Simulation summary

Formula	Space group	Method	Remark	Result
SnZnO2	P3m1, no. 156	MACE-MPA-0 (machine-learned potential)	doubtful: it relaxed to a cell whose proportions differ from the given one's by over 8%	volume of the conventional unit cell (4 atoms) 68.49 Å³; volume per atom 17.12 Å³
NaFePdF6	R3	r2SCAN+rVV10	-	volume of the conventional unit cell (hexagonal axes) 366.4 Å³; number of formula units Z 3
InBSb2	P3m1	PET-OMat-S (machine-learned potential)	-	volume of the conventional unit cell (Z = 1) 103.1 Å³
La2C2I	P-1, no. 2	r2SCAN meta-GGA	-	volume of the conventional unit cell 363.9 Å³; number of formula units Z 3
Y6Al2C	Fm-3m, no. 225	PET-OMAD-S (machine-learned potential)	-	volume of the conventional unit cell 884.9 Å³; number of formula units Z 4
ZrTi2VSi4	Pmmm, no. 47	GGA-PBE	-	volume of the conventional unit cell (8 atoms) 120.8 Å³
V2STe2	P-6m2, no. 187	GGA-PBEsol	-	volume of the conventional unit cell (Z = 1) 106.4 Å³
D022-TiGa3	-	MACE-MPA-0 (machine-learned potential)	-	volume of the conventional unit cell 124.8 Å³; number of formula units Z 2
L21 MnRu2Sb	-	r2SCAN-L	-	volume of the conventional unit cell (16 atoms) 241.9 Å³
ZrAl2Ge	I4/mmm, no. 139	r2SCAN meta-GGA	-	volume of the conventional unit cell (16 atoms) 276.5 Å³
Ca2CdO3	Immm, no. 71	MACE-MPA-0 (machine-learned potential)	-	volume of the conventional unit cell 166.5 Å³; number of atoms in the cell 12
RbHg4	I4/mmm, no. 139	r2SCAN meta-GGA	-	volume of the conventional unit cell (10 atoms) 320.0 Å³; volume per atom 32.00 Å³
Fe4HfSi3	P4/mmm, no. 123	GGA-PBEsol	-	volume of the conventional unit cell (8 atoms) 90.69 Å³
Sr2Rh2Al	C2/c	r2SCAN meta-GGA	-	volume of the conventional unit cell 463.0 Å³; number of atoms in the cell 20
TaNbWMo	F-43m	MS1	-	volume of the conventional unit cell 264.3 Å³; number of formula units Z 4; volume per atom 16.52 Å³
rock-salt SnTe	-	r2SCAN meta-GGA	-	volume of the conventional unit cell (Z = 4) 259.2 Å³
Tm3GaN	Pm-3m	GGA-PBE	-	volume of the conventional unit cell (Z = 1) 101.0 Å³
PtIn2	Fm-3m, no. 225	GGA-PBEsol	-	volume of the conventional unit cell (12 atoms) 258.9 Å³
Na3TaS4	P-43m, no. 215	GGA-PBEsol	-	volume of the conventional unit cell (Z = 1) 325.2 Å³; volume per atom 40.65 Å³
Pb2ZrTiO6	P4mm, no. 99	GGA-PBE	-	volume of the conventional unit cell (10 atoms) 142.2 Å³
V2SiGe	Pmmm, no. 47	rev-vdW-DF2	-	volume of the conventional unit cell 55.19 Å³; number of formula units Z 1; volume per atom 13.80 Å³
LaAsO4	I41/a, no. 88	MACE-MPA-0 (machine-learned potential)	-	volume of the conventional unit cell (Z = 4) 327.6 Å³
Ta2Nb2C3N	Cmm2, no. 35	PET-OMAD-S (machine-learned potential)	-	volume of the conventional unit cell (Z = 2) 178.2 Å³; volume per atom 11.14 Å³
Sc3RhAu2	P-3m1, no. 164	PET-OMAD-S (machine-learned potential)	-	volume of the conventional unit cell 107.8 Å³; number of formula units Z 1